DFT results

Ag₃InF₆ [P2₁/c, #14]
functional: r2SCAN
splitting of the top two valence bands: 0.00 eV

BaYAgTe₂Se [C2/m, #12]
functional: r2SCAN+rVV10
theoretical direct band gap with SOC: 1.06 eV

SrB₄O₆F₂ [P1̄, #2]
functional: HSE06
theoretical minimum direct band gap: 7.82 eV
theoretical band gap with SOC: 7.77 eV

Bi₄SeS₂ [R3̄m, #166]
functional: r2SCAN+rVV10
principal component of the electric field gradient at the selenium site: 4.18 ×10²¹ V/m²
electric field gradient asymmetry η at the selenium nucleus: 0.00
principal component of the electric field gradient at the sulfur site: -3.77 ×10²¹ V/m²
electric field gradient asymmetry η at the sulfur nucleus: 0.00
unsigned quadrupole coupling constant (QCC) of S: 6.33 MHz
highest NQR transition frequency for S: 3.17 MHz

Ga(OH)2F [P21/c]
functional: vdW-DF3-opt2
volume per atom: 9.0 Å³/atom

ZnIn₂SnSb₄ [I4̄2m, #121]
functional: r2SCAN+rVV10
electron effective mass m*: 0.02 m_e

Ag₂GaTeSe₄ [P1, #1]
functional: r2SCAN+rVV10
nearest-neighbour Ga–Se distance: 2.40 Å
nearest-neighbour Ag–Se distance: 2.55 Å
nearest-neighbour Te–Se distance: 2.60 Å

LaY3Rh4 [Cm]
functional: r2SCAN
volumetric mass density: 7.834 g/cm3
nearest-neighbor distance averaged over all atoms: 2.830 Å
a-axis lattice constant: 7.709 Å
b-axis length: 8.338 Å
unit-cell edge length c: 5.725 Å
conventional unit cell angle β: 109.7 degrees

Ir(001)/La-terminated La₂SiO₅(010)
functional: r2SCAN+rVV10
remark: this method failed a lab check: a work of adhesion's change between two substrates
work of separation (WoS): 1.30 J/m^2
effective work of adhesion min(W_sep, 2γ_metal): 1.30 J/m^2
contact angle (CA): 129 degrees

Ba₂Co₂AlF₁₁ [P3₂, #145]
functional: r2SCAN+U
average QTAIM atomic volume of Ba: 23.6 Å3
average QTAIM atomic volume of Co: 9.6 Å3
average QTAIM atomic volume of Al: 3.0 Å3
average QTAIM atomic volume of F: 13.6 Å3

marcasite-type RuP2 [Pnnm], (010) surface, ending in P over Ru, from the bulk band edges
functional: r2SCAN
valence band maximum below the vacuum level: 5.86 eV

Sr₂AuUS₅ [Cmc2₁, #36]
functional: r2SCAN
Fermi-level DOS including spin-orbit effects: 0.36 per eV per atom

Sc₁₇CO₆N₁₀ [C2/m, #12], wavelength: 555, thickness: 200
functional: PBEsol
lowest principal plasma energy: 3.10 eV
ratio of the second-largest to the largest principal plasma energy: 0.72
reflectance R at λ = 555 nm: 12 %
LSPR quality factor −ε′/ε″ (λ = 555 nm): 0.00
L*: 42
colour coordinate a*: 3

Y₆Co₂Au [Immm, #71]
functional: r2SCAN
mean-field transition temperature T_MF: 537 K
θ_CW: 520 K

Li₄Fe₃GaO₈ [R3̄m, #166]
functional: HSE06
theoretical band gap: 2.96 eV

Hf₂Nb₄CN₅ [P3m1, #156], neutral vacancy on the N sublattice (site 1 of 5), 48-atom supercell, referenced to the pure elements
functional: PBEsol
formation enthalpy: 2.64 eV

La4BiAs3 [Pmmm]
functional: r2SCAN+rVV10
theoretical band gap with SOC: 0.00 eV

La₂Ni₄AgAs₃ [P4̄m2, #115]
functional: r2SCAN
ω_p: 3.24 eV
Fermi-surface rms average of v_F: 3.90 ×10⁵ m/s
ρλ: 19.7 ×10⁻¹⁶ Ω m²
ħω_p,min: 1.83 eV
ħω_p (max): 3.75 eV
electrical resistivity times electron mean free path (ρ·λ) for transport along the best axis: 14.9 ×10⁻¹⁶ Ω m²

CdHgMg₄S₂Te₃Se [Cm, #8], periodic 2/2 multilayer
functional: TASK
hole eff. mass (directional harmonic avg.): 0.418 m_e

LaFe₂PN [Cmcm, #63]
functional: r2SCAN
volume per atom: 14.5 Å³/atom

Ti₂IrPt₅ [Pbam, #55], Mössbauer hyperfine parameters of 193Ir
functional: r2SCAN
Ir Mössbauer isomer shift with respect to iridium metal: 0.07 mm/s

Gd₃NbO₇ [Pc, #7]
functional: r2SCAN
θ_CW: -11 K

Rb₃RhF₆ [C2/m, #12]
functional: HSE06
theoretical band gap: 4.70 eV

PtRh₂Te₂ [Ibam, #72]
functional: r2SCAN
stiffness coefficient c44: 27.1 GPa
stiffness coefficient c55: 27.0 GPa
stiffness coefficient c66: 59.8 GPa

CrTi(PO₄)₃ [P1, #1]
functional: HSE06
theoretical band gap: 1.04 eV

TiO(001) on top of In₄Sn₃O₁₂(001)
functional: r2SCAN+rVV10
shortest film–substrate distance: 1.81 Å
potential step due to the interface dipole: -1.55 eV

Nd2RhSi3 [P6/mmm]
functional: r2SCAN
superconducting energy gap in the absence of 4f moments: 0.15 meV
superconducting gap spread without 4f moments: 70 %
λ_L (no 4f moments): 80 nm
superconducting coherence length without 4f magnetic moments: 360 nm
phonon-enhanced Sommerfeld coefficient: 11 mJ/(K² mol of formula units)
density of states at the Fermi level for both spins: 0.51 per eV per atom

V₄Zn [I4/mmm, #139]
functional: r2SCAN
principal component of the electric field gradient at the zinc site: -1.60 ×10²¹ V/m²
electric field gradient asymmetry η at the zinc nucleus: 0.02
unsigned quadrupole coupling constant (QCC) of Zn: 4.71 MHz
highest NQR transition frequency for Zn: 1.41 MHz

LiCu₅Al₆Te₁₂ [C2, #5]
functional: r2SCAN
volumetric mass density: 5.05 g/cm3
energy above the lowest-energy combination of other phases: 35 meV atom⁻¹
cohesive energy of the solid: 3.37 eV/atom

Sc2Al4WO12 [R-3]
functional: r2SCAN
enthalpy of formation: -3.20 eV/atom

amorphous Si₂₃.₂Ba₇.₄B₆.₃O₆₃.₂
functional: r2SCAN+rVV10
remark: a learned potential made the glass
high-frequency dielectric constant: 2.44
ε_static: 6.85

La₄Ni₁₃C₄ [Cmmm, #65]
functional: r2SCAN
reflectance at 450 nm: 50 %
reflectance at 550 nm: 48 %
reflectance at 633 nm: 51 %
reflectance at 650 nm: 51 %